Computed values

Task: estimate the LDA result for gamma'-molybdenum monocarbide (P6<sub>3</sub>/mmc, No. 194).
Answer: volume 10.1 Å³ per atom

Q: What does r²SCAN give for Ta<sub>2</sub>Ni<sub>3</sub>Ir<sub>3</sub> (Pmmm, No. 47)?
A: The reflectance (450 nm) is 61 %, the reflectance (550 nm) is 60 %, the reflectance (633 nm) is 61 % and the reflectance (650 nm) is 61 %.

Task: estimate the r²SCAN result for Pb<sub>2</sub>Ce<sub>2</sub>N<sub>2</sub>Se<sub>3</sub>(0001) (R-3m, No. 166).
Answer: surface energy 0.35 J/m²

Q: What does r²SCAN give for Ca<sub>3</sub>LaSn<sub>2</sub> (Pmc2<sub>1</sub>, No. 26)?
A: The log moment slope with log volume is 0.41 and the hydrostatic bulk modulus is 37.7 GPa.

Q: What does vdW-DF2 give for delafossite PdCoO<sub>2</sub> (R-3m, No. 166)?
A: The density of states within about 0.2 eV of the Fermi level is 0.262 states/eV per atom and the mean Fermi velocity is 3.440 10⁵ m/s.

Task: estimate the r²SCAN result for LiAgGeF<sub>6</sub> (P-31c, No. 163).
Answer: electrons per atom (filled shells, Ag 4d) 10, band centre from the valence band top (filled shells, Ag 4d) -0.54 eV, electrons per atom (filled shells, Ge 4s) 0.5, band centre from the valence band top (filled shells, Ge 4s) -9.13 eV, electrons per atom (filled shells, Ge 4p) 0.7 and band centre from the valence band top (filled shells, Ge 4p) -6.44 eV

Q: What does r²SCAN give for AgScSnS4 (Imma)?
A: The electron mass (along a) is 0.20 m_e, the electron mass (along c) is 0.23 m_e and the electron mass (along b) is 0.32 m_e.

Task: estimate the HSE06 result for electrons in the conduction band of TmCuGe (P6<sub>3</sub>/mmc, No. 194).
Answer: Seebeck coefficient at 300 K (doping 1e+18 per cm³) -11 μV/K, Seebeck coefficient at 300 K (doping 1e+19 per cm³) -11 μV/K, Seebeck coefficient at 300 K (doping 1e+20 per cm³) -11 μV/K and Seebeck coefficient at 300 K (doping 1e+21 per cm³) -11 μV/K

Task: estimate the r²SCAN result for CsTlBe<sub>2</sub>F<sub>8</sub> (C2/m, No. 12).
Answer: energy above hull 29 meV/atom, cohesive energy 4.39 eV/atom, density 4.29 g/cm³ and formation energy with spin-orbit coupling -2.926 eV/atom

Task: estimate the PBEsol result for Cs<sub>2</sub>KHS<sub>2</sub>O<sub>8</sub> (C2/m, No. 12).
Answer: shear modulus (Hill average) 9.20 GPa, Young's modulus (Hill average) 23.75 GPa, Poisson's ratio (Hill average) 0.291, longitudinal speed of sound in a polycrystal 2.987 km/s and transverse speed of sound in a polycrystal 1.622 km/s

Q: What does r²SCAN give for a neutral Mg vacancy in Mg<sub>2</sub>GeSiN<sub>4</sub> (Pmn2<sub>1</sub>, No. 31) (Mg-rich)?
A: The unrelaxed formation energy is 6.93 eV and the change of net moment is 2 μB.

Q: What does r2SCAN+D3(BJ) give for titanium trisulfide (Cmcm, No. 63) (-0.75% biaxial strain in the (010) plane)?
A: The lowest optical phonon at the zone centre (negative if imaginary) is 68.17 cm⁻¹.

Q: What does r2SCAN+rVV10 give for Cd<sub>2</sub>Ge<sub>2</sub>As<sub>3</sub>P(1 1 -1) (C2, No. 5) (outermost layer CdAs, subsurface Ge, from the bulk band edges)?
A: The surface electron affinity is 4.57 eV.

Q: What does r²SCAN give for Ta<sub>2</sub>W<sub>3</sub>Mo<sub>4</sub> (P-3m1, No. 164)?
A: The states at Fermi level with spin-orbit coupling is 0.40 per eV per atom.

Task: estimate the B1WC result for Ba<sub>4</sub>P<sub>2</sub>O (Cmce, No. 64) (+1% biaxial strain in the (001) plane).
Answer: volume 30.8 Å³ per atom

Task: estimate the r2SCAN+rVV10 result for a MoSe<sub>2</sub>(0001)/BaMgF<sub>4</sub>(010) junction.
Answer: work of separation 0.30 J/m², shortest distance across 3.08 Å and interface dipole 0.11 eV

Task: estimate the r2SCAN+U result for Ni<sub>2</sub>O(SO<sub>4</sub>) (C2/m, No. 12).
Answer: mean Bader charge (Ni) 1.38 e, mean Bader charge (S) 4.09 e and mean Bader charge (O) -1.37 e

Task: estimate the r2SCAN+rVV10 result for NaAg<sub>2</sub>ZnBr<sub>6</sub> (C2/c, No. 15).
Answer: formation energy -0.79 eV per atom

Task: estimate the r2SCAN+U result for KMnHP<sub>3</sub>O<sub>10</sub> (P-1, No. 2).
Answer: field gradient Vzz (K) 2.36 ×10²¹ V/m², field gradient's asymmetry (K) 0.49, quadrupole coupling size (K) 3.43 MHz and highest NQR line (K) 1.79 MHz

Q: What does r²SCAN give for Bi<sub>2</sub>CdZrO<sub>6</sub> (R3, No. 146)?
A: The energy above hull is 48 meV/atom, the cohesive energy is 4.81 eV/atom, the density is 8.03 g/cm³ and the formation energy with spin-orbit coupling is -1.878 eV/atom.

Q: What does LDA give for Hf6Nb2CrIn3 (Cmmm)?
A: The computed band gap is 0.00 eV.

Q: What does HSE06 with spin–orbit coupling give for positive charge carriers (holes) in copper(I) phosphate (P-3m1, No. 164)?
A: The highest power factor over relaxation time (300 K) is 23 ×10¹⁰ W/(m K² s), the highest power factor over relaxation time (600 K) is 33 ×10¹⁰ W/(m K² s) and the highest power factor over relaxation time (900 K) is 33 ×10¹⁰ W/(m K² s).

Task: estimate the GAM result for thortveitite-type manganese pyrovanadate (-2.4% biaxial strain in the (001) plane).
Answer: lowest optical phonon at the zone centre (negative if imaginary) 56.65 cm⁻¹

Task: estimate the r²SCAN result for RbYTe<sub>2</sub> (R-3m, No. 166).
Answer: volume 37.6 Å³ per atom